Simulation summary

- Zr₂N₂O (space group I4/mmm, #139): GGA-PBEsol signed birefringence (nε − nω) -0.450